First-principles data

At the PBE+D3(BJ) level, S2 Se2 V1 W1 [P3m1] shows a cell volume (6 atoms) of 109.5 Å³ and a volume per atom of 18.24 Å³. At the r²SCAN level, rutile-type osmium(IV) oxide shows a volume of the conventional unit cell (Z = 2) of 63.72 Å³. According to rVV10, S3 Sb4 Se1 Te2 [R3m] has a cell volume (hexagonal axes) of 851.4 Å³, a number of formula units Z of 3 and a volume per atom of 28.38 Å³. According to r²SCAN+rVV10, Ag5 Al4 Ni3 Ti4 [P$\bar{4}$3m] has a unit cell volume of 236.9 Å³, a number of atoms in the cell of 16 and a volume per atom of 14.81 Å³. At the GGA-PBEsol level, Ga1 Hf2 [I4/mcm] shows a volume of the unit cell of 229.4 Å³, a number of atoms in the cell of 12 and a volume per atom of 19.11 Å³. According to GGA-PBEsol, Ru4NiSi5 [C2/m] has a cell volume of 242.8 Å³, a number of formula units Z of 2 and a volume per atom of 12.14 Å³. At the HSEsol level, Nb5Cu2 [I4/mmm] shows a unit cell volume (14 atoms) of 223.3 Å³ and a volume per atom of 15.95 Å³. At the PET-MAD-S 1.6 (machine-learned potential) level, VW2Si3C6 [P3m1] shows a cell volume (12 atoms) of 134.9 Å³ and a volume per atom of 11.24 Å³. At the SevenNet-l3i5+D3(BJ) (machine-learned potential) level, Ge1 N4 Si1 Sn1 [Pm] shows a unit cell volume (Z = 2) of 184.5 Å³ and a volume per atom of 13.18 Å³. According to r²SCAN, Ba2CaMoO6 [Fm-3m] has a unit cell volume of 590.8 Å³ and a number of formula units Z of 4. According to SevenNet-0 (machine-learned potential), Pd3 Si4 [C2/m] has a volume of the conventional unit cell (Z = 2) of 226.6 Å³. At the GGA-PBEsol level, Al1 Au2 Sn1 [P$\bar{6}$m2] shows a conventional cell volume of 81.09 Å³ and a number of formula units Z of 1. According to r²SCAN, Mo1 N5 Nb1 Zr1 [P4mm] has a volume of the conventional unit cell (Z = 1) of 109.7 Å³. According to r²SCAN+rVV10, Ca6IrTe2 [P-62m] has a unit cell volume of 264.0 Å³, a number of atoms in the cell of 9 and a volume per atom of 29.33 Å³. According to BEEF-vdW, Pd2 Sc1 Zn2 [C2/m] has a volume of the unit cell of 165.5 Å³ and a number of formula units Z of 2. At the PET-OMAD-S (machine-learned potential) level, Be2 Bi1 P3 Si2 [C2] shows a unit cell volume (16 atoms) of 295.4 Å³.